The point defect Cᵢ in Al₅C₃N (space group P6₃/mmc) was studied in r2SCAN with HSE06 band edges, where its N_unpaired (q = +4) equals 0.00, its N_unpaired (q = +2) equals 0.00, its N_unpaired (q = +1) equals 1, its N_unpaired (q = 0) equals 0.00, its N_unpaired (q = -1) equals 1 and its N_unpaired (q = -2) equals 0.00. Ti₂CoPt (space group P2/m) was studied in DFT-r2SCAN, where its net magnetization equals 0.1 μ_B/atom. Within r2SCAN+U, BaNiIrO₆ (space group P312) is found to have a maximum integrated spin magnetization within an atomic sphere of 1.05 Bohr magnetons. Cs₃Nb₂BiO₉ (space group P3̄m1) was studied in DFT-PBEsol (remark: without LO-TO splitting), where its highest optical phonon frequency at Γ equals 714 cm^-1. Within r2SCAN+rVV10, Sn₀.₅₆Ga₀.₂₂Zn₀.₁₃In₀.₀₉O₁.₇₂ glass (remark: a learned potential made the glass) is found to have a mass density (ρ) of 6.300 g/cm³, a Young modulus of 123.194 GPa, a ⟨CN_cation⟩ of 5.464, an average distance between bonded atoms of 2.039 Å and a formation energy of -1.783 eV per atom. Within r2SCAN+rVV10, BaGdCuSeS₂ (space group Cmcm) is found to have an electron effective mass for density of states calculations of 0.77 m₀, a conduction-band effective DOS at 300 K of 1.7e+19 per cm³, an energy separation to the next conduction band of the same spin of 0.39 eV, a hole effective mass mh* of 0.97 m₀, a valence-band density-of-states effective mass of 1.1 m₀ and an effective density of states for holes at T = 300 K of 3e+19 per cm³. Ca3Rh2Zn9 (space group Immm) was studied in DFT-r2SCAN, where its free-carrier plasma energy without interband screening equals 4.06 eV, its lowest unscreened intraband plasma energy over electric-field directions equals 2.98 eV, its lowest plasmon excitation energy equals 12.94 eV, its −ε′/ε″ (633 nm) equals 0.76, its solar energy absorption of an opaque layer equals 30 % and its visible light transmission (VLT) through a 10 nm film equals 31 %. B2 LuAu (space group Pm-3m) was studied in DFT-r2SCAN, where its imaginary dielectric function ε2 (interband only) at 0.5 eV equals 34, its imaginary dielectric function ε2 (interband only) at 0.75 eV equals 46, its imaginary dielectric function ε2 (interband only) at 1 eV equals 35, its imaginary dielectric function ε2 (interband only) at 1.25 eV equals 13, its imaginary dielectric function ε2 (interband only) at 1.5 eV equals 6.6 and its imaginary dielectric function ε2 (interband only) at 2 eV equals 4.3. FeW₃(PO₄)₆ (space group P1) was studied in r2SCAN+U, where its stiffness coefficient c45 equals 0.8 GPa, its stiffness coefficient c46 equals -1.2 GPa and its stiffness coefficient c56 equals -5.0 GPa. Na₃GdMn₃O₃(AsO₄)₃ (space group P6₃/m) was studied in r2SCAN+U, where its Gd 5d orbital occupancy per atom equals 1.1, its occupied Gd 5d band center relative to the valence band maximum equals -4.33 eV, its Gd 4f orbital occupancy per atom equals 7.0, its occupied Gd 4f band center relative to the valence band maximum equals -4.07 eV, its Mn 3d orbital occupancy per atom equals 4.9 and its occupied Mn 3d band center relative to the valence band maximum equals -3.63 eV. Y₂Au₂GeSi (space group P6̄m2) was studied in DFT-r2SCAN, where its hyperbolic bandwidth equals 0.00 eV and its interband ε2 averaged over 800–2500 nm equals 31. Within OFR2, the (110) surface of Mg4Au3Ga (space group P4/mmm) (11.6 Å film) is found to have a workfunction of 4.0 eV.